Computed values

Crystal  Symmetry  Functional  Remark  Result
TiSn2TaO6  Fm-3m  DFT-PBEsol  -  conventional cell volume 500.4 Å³; number of atoms in the cell 40; volume per atom 12.51 Å³
TaTiSi  I4/mmm  DFT-HSE06  -  conventional cell volume 185.9 Å³; number of formula units Z 4
W3Ga2Si4  I4/mmm  r2SCAN+rVV10  -  conventional cell volume 250.9 Å³; number of atoms in the cell 18
KNa2  P6_3/mmc  DFT-r2SCAN  -  conventional cell volume (Z = 4) 592.4 Å³; volume per atom 49.37 Å³
AgAlSnS4  I-4  DFT (LDA)  -  conventional cell volume (Z = 2) 310.0 Å³; volume per atom 22.14 Å³
LaHfNi  P4/nmm  DFT-r2SCAN  -  conventional cell volume 136.6 Å³; number of formula units Z 2
WV  Pm-3m  r2SCAN+rVV10  -  conventional cell volume 28.62 Å³; number of formula units Z 1
FeCo2Ni  P4/mmm  MACE-MPA-0 (machine-learned potential)  -  conventional cell volume (4 atoms) 45.05 Å³; volume per atom 11.26 Å³
Pb2BiNbO6  Pmm2  r2SCAN+rVV10  -  conventional cell volume 165.3 Å³; number of formula units Z 1
IrNiCu2Ag3  Cm  DFT-r2SCAN  -  conventional cell volume 198.7 Å³; number of formula units Z 2
Zn2Si2P3As  C2  DFT-r2SCAN  -  conventional cell volume 312.2 Å³; number of formula units Z 2
Bi3Sb  Fm-3m  PET-OMat-S (machine-learned potential)  -  conventional cell volume 492.5 Å³; number of atoms in the cell 16
SnZnSe2  Pmmn  rVV10  -  conventional cell volume (8 atoms) 217.9 Å³
KNbF6  R-3  DFT-PBE  -  conventional cell volume (hexagonal axes, 24 atoms) 586.6 Å³; volume per atom 24.44 Å³
La3YN4  P2/c  DFT-r2SCAN  -  conventional cell volume 282.1 Å³; number of formula units Z 2
Fe2CoPd  R-3m  DFT-PBEsol  -  conventional cell volume (hexagonal axes, Z = 3) 145.6 Å³
PdAuO2  C2/m  DFT-r2SCAN  -  conventional cell volume (Z = 4) 221.9 Å³; volume per atom 13.87 Å³
V3S2  I4/mmm  rVV10  -  conventional cell volume 152.2 Å³; number of atoms in the cell 10; volume per atom 15.22 Å³
Rh2CdSi  P4/mmm  DFT-r2SCAN  -  conventional cell volume 57.64 Å³; number of formula units Z 1; volume per atom 14.41 Å³
NaTl2Fe3O6  P1  DFT-r2SCAN  -  conventional cell volume 206.2 Å³; number of formula units Z 1
BaInGe  Pnma  DFT-r2SCAN  doubtful  conventional cell volume 363.7 Å³; number of formula units Z 4
InAl2As3  Cmc2_1  r2SCAN+rVV10  -  conventional cell volume 583.7 Å³; number of atoms in the cell 24; volume per atom 24.32 Å³
Ru3SiGe4  P3m1  PET-MAD-S 1.6 (machine-learned potential)  -  conventional cell volume (8 atoms) 141.0 Å³; volume per atom 17.63 Å³
HgZnS2  P6_3mc  DFT-PBEsol  -  conventional cell volume 176.9 Å³; number of formula units Z 2
BaPtF6  R-3m  DFT (LDA)  -  conventional cell volume (hexagonal axes) 319.9 Å³; number of atoms in the cell 24
Cu3As2  C2/m  r2SCAN+rVV10  -  conventional cell volume (Z = 8) 630.8 Å³
Li7Ga2  P-3m1  DFT-PBE  -  conventional cell volume 146.3 Å³; number of atoms in the cell 9
CdHgZn2S4  P3m1  DFT-PBEsol  -  conventional cell volume (8 atoms) 176.0 Å³
PtF2  Pa-3  PET-OMat-S (machine-learned potential)  -  conventional cell volume 162.3 Å³; number of formula units Z 4
CsScCdF6  P312  DFT-r2SCAN  -  conventional cell volume 183.9 Å³; number of atoms in the cell 9
SnHgSe2  R3m  HSE06+D3  -  conventional cell volume (hexagonal axes, 12 atoms) 371.0 Å³
paraelectric SbSI  -  DFT-r2SCAN  -  conventional cell volume 382.4 Å³; number of atoms in the cell 12; volume per atom 31.87 Å³